* orthorhombic Hf11Au6N6 (hafnium gold nitride) (Pmmn, orthorhombic): r²SCAN, Reuss's bound at 300 K r2SCAN Reuss-averaged bulk modulus at 300 K 185.2 GPa
* CaB2C14 (Cmm2): r²SCAN, Reuss's bound at 300 K r2SCAN Reuss-averaged bulk modulus at 300 K 14.1 GPa
* ε1-Cu3Ge: r²SCAN, Reuss's bound at 300 K r2SCAN Reuss-averaged bulk modulus at 300 K 131.7 GPa